Calculated properties

sillenite-type Bi12VO20 / r²SCAN+U / distance to the convex hull: 15 meV/atom / electronic density of states at the Fermi level N(EF): 0.22 per eV per atom / unrenormalized Sommerfeld coefficient γ0: 17.2 mJ/(mol K²) / density ρ: 8.86 g/cm³ / ΔEf with SOC: -1.334 eV atom⁻¹
HoAu2 [I4/mmm] / r²SCAN (remark: 4f levels left out) / distance to the convex hull: 0.0 meV/atom / electronic density of states at the Fermi level N(EF): 0.33 per eV per atom / unrenormalized Sommerfeld coefficient γ0: 2.31 mJ/(mol K²) / density ρ: 15.14 g/cm³ / ΔEf with SOC: -0.958 eV atom⁻¹
LaBe3As3 [Pnma] / r²SCAN / distance to the convex hull: 0.0 meV/atom / cohesive energy of the solid: 4.10 eV atom⁻¹ / electronic density of states at the Fermi level N(EF): 0.017 per eV per atom / unrenormalized Sommerfeld coefficient γ0: 0.28 mJ/(mol K²) / density ρ: 5.15 g/cm³
NiZn8Ga2 [C2/m] / r²SCAN / distance to the convex hull: 92 meV/atom / cohesive energy of the solid: 2.02 eV atom⁻¹ / electronic density of states at the Fermi level N(EF): 0.23 per eV per atom / unrenormalized Sommerfeld coefficient γ0: 5.9 mJ/(mol K²) / density ρ: 7.24 g/cm³
Ti6TaNb2 [Ibam] / r²SCAN / distance to the convex hull: 67 meV/atom / cohesive energy of the solid: 5.37 eV atom⁻¹ / electronic density of states at the Fermi level N(EF): 0.99 per eV per atom / unrenormalized Sommerfeld coefficient γ0: 20.88 mJ/(mol K²) / density ρ: 6.82 g/cm³ / ΔEf with SOC: 0.064 eV atom⁻¹
CaSc4Al5 [P4/mmm] / r²SCAN / distance to the convex hull: 36 meV/atom / cohesive energy of the solid: 4.03 eV atom⁻¹ / electronic density of states at the Fermi level N(EF): 0.43 per eV per atom / unrenormalized Sommerfeld coefficient γ0: 10.1 mJ/(mol K²) / density ρ: 2.91 g/cm³
Mg2RhIr [Fm-3m] / r²SCAN / distance to the convex hull: 52 meV/atom / cohesive energy of the solid: 4.38 eV atom⁻¹ / electronic density of states at the Fermi level N(EF): 0.56 per eV per atom / unrenormalized Sommerfeld coefficient γ0: 5.24 mJ/(mol K²) / density ρ: 9.67 g/cm³ / ΔEf with SOC: -0.368 eV atom⁻¹
Mo3Ni [Cmmm] / r²SCAN / distance to the convex hull: 86 meV/atom / cohesive energy of the solid: 5.32 eV atom⁻¹ / electronic density of states at the Fermi level N(EF): 0.84 per eV per atom / unrenormalized Sommerfeld coefficient γ0: 7.92 mJ/(mol K²) / density ρ: 10.02 g/cm³